First-principles data

LiHo3Ge2O8F2 in C2/c, Al on Ge's site | HSE06 (remark: 4f levels left out) | transition level ε(0/-1) measured from the VBM 1.20 eV | transition level ε(0/-1) measured down from the CBM 4.98 eV
scheelite-type HfGeO4, N on the O site | HSE06 (remark: further charges may be stable) | transition level ε(0/-1) measured from the VBM 2.33 eV | transition level ε(0/-1) measured down from the CBM 3.92 eV
Cu2CdSiSe4 in Pmn21, Cd vacancy | r2SCAN with HSE06 band edges (remark: further charges may be stable) | transition level ε(-1/-2) measured from the VBM 0.30 eV | transition level ε(-1/-2) measured down from the CBM 1.27 eV
K2Ge(IO3)6 in R-3, Pm on K's site | r2SCAN with HSE06 band edges (remark: further charges may be stable; 4f levels left out) | transition level ε(+2/0) measured from the VBM 3.05 eV | transition level ε(+2/0) measured down from the CBM 1.48 eV
Sr5Mo2N7 in P-1, S on the N site, site 2i at 0.47 0.35 0.42 | DD-RSH-CAM (remark: further charges may be stable) | transition level ε(+1/0) measured from the VBM 1.82 eV | transition level ε(+1/0) measured down from the CBM 0.84 eV
wurtzite AlN in P63mc, Ge on Al's site next to a vacancy of N | HSE06 (remark: Ge_Al–v_N(-4) may not be converged; a lower state of Ge_Al–v_N(-3) may be missing) | transition level ε(-3/-4) measured from the VBM 5.40 eV | transition level ε(-3/-4) measured down from the CBM 0.20 eV
amorphous Nb2O5, Hf on Nb's site, mean over sites | r²SCAN (remark: the same calculation in HSE06 failed its lab check; a learned potential made the glass) | transition level ε(0/-1) measured from the VBM 0.43 eV | transition level ε(-1/-2) measured from the VBM 3.22 eV
Mg3WO6 in R-3, H interstitial defect | r2SCAN with HSE06 band edges | transition level ε(+1/0) measured from the VBM 3.64 eV | transition level ε(+1/0) measured down from the CBM 1.17 eV
Bi2OS2 in P4/nmm, Bi vacancy, site 2c at 0.25 0.25 0.63 | r2SCAN+rVV10 with HSE06 band edges (remark: further charges may be stable) | transition level ε(+3/+1) measured from the VBM 0.04 eV | transition level ε(+3/+1) measured down from the CBM 1.24 eV | transition level ε(+1/-1) measured from the VBM 0.59 eV | transition level ε(+1/-1) measured down from the CBM 0.69 eV | transition level ε(-1/-3) measured from the VBM 0.59 eV | transition level ε(-1/-3) measured down from the CBM 0.69 eV
bixbyite In2O3 in Ia-3, Ga on In's site next to Zn on In's site | r²SCAN | transition level ε(0/-1) measured from the VBM 0.53 eV
CaMg3GeN4 in Cm, La on the Ca site | r2SCAN with HSE06 band edges | transition level ε(+1/0) measured from the VBM 2.30 eV | transition level ε(+1/0) measured down from the CBM 0.02 eV
MgAl2SiN4 in I-42m, Li on the Mg site | DD-RSH-CAM (remark: further charges may be stable) | transition level ε(0/-1) measured from the VBM 1.80 eV | transition level ε(0/-1) measured down from the CBM 3.70 eV
Nb2S9 in P-1, Cl on S's site, site 2i at 0.4 0.09 0.21 | r2SCAN+rVV10 with HSE06 band edges | transition level ε(0/-1) measured from the VBM 0.69 eV | transition level ε(0/-1) measured down from the CBM 1.35 eV
perovskite LaTmO3, H interstitial defect | r2SCAN with HSE06 band edges (remark: further charges may be stable; 4f levels left out) | transition level ε(+1/-1) measured from the VBM 3.72 eV | transition level ε(+1/-1) measured down from the CBM 2.73 eV
Ba2LaBiO6 in C2/m, O vacancy, site 4i at 0.27 0 0.19 | HSE06 (remark: further charges may be stable) | transition level ε(+2/0) measured from the VBM 2.11 eV | transition level ε(+2/0) measured down from the CBM 1.39 eV
cinnabar (HgS) in P3221, O on S's site | HSE06 | transition level ε(+2/0) measured from the VBM 0.53 eV | transition level ε(+2/0) measured down from the CBM 1.73 eV
P4ON6 in Pnnm, C on N's site, site 4g at 0.1 0.14 0 | r2SCAN with HSE06 band edges (remark: further charges may be stable) | transition level ε(0/-1) measured from the VBM 2.20 eV | transition level ε(0/-1) measured down from the CBM 3.81 eV
chalcopyrite MgGeAs2, Ge on the Mg site | DD-RSH-CAM | transition level ε(+2/+1) measured from the VBM 0.93 eV | transition level ε(+2/+1) measured down from the CBM 0.79 eV | transition level ε(+1/0) measured from the VBM 1.17 eV | transition level ε(+1/0) measured down from the CBM 0.55 eV
CdInPSe in R3m, Y on Cd's site | HSE06 | transition level ε(+1/0) measured from the VBM 1.35 eV | transition level ε(+1/0) measured down from the CBM 0.01 eV
C18H18Br2N2 in P21/c, P on the N site | HSE06 | transition level ε(+2/0) measured from the VBM 0.28 eV | transition level ε(+2/0) measured down from the CBM 3.87 eV
InGaZnO4 in P2/m, vacancy of Zn next to a vacancy of Zn, an ordered alloy | PBE0 (remark: v_Zn–v_Zn(0) can rearrange into a lower defect; v_Zn–v_Zn can rearrange into a lower defect) | transition level ε(0/-1) measured from the VBM 1.95 eV
alpha-Al2O3, Ge–Mg defect pair (Ge_Al–Mg_Al) | HSE06 | transition level ε(+1/0) measured from the VBM 0.20 eV | transition level ε(+1/0) measured down from the CBM 7.91 eV | transition level ε(0/-2) measured from the VBM 6.08 eV | transition level ε(0/-2) measured down from the CBM 2.02 eV
A-type La2O3, Si–Zr defect pair (Si_La–Zr_La) | r²SCAN (remark: the host may rearrange around Si_La–Zr_La(0); the host may rearrange around Si_La–Zr_La(-2)) | transition level ε(0/-2) measured from the VBM 4.06 eV
monoclinic ZrO2 in P21/c, Cu on the Zr site | r2SCAN with HSE06 band edges | transition level ε(-1/-2) measured from the VBM 1.89 eV | transition level ε(-1/-2) measured down from the CBM 3.31 eV | transition level ε(-2/-3) measured from the VBM 3.97 eV | transition level ε(-2/-3) measured down from the CBM 1.23 eV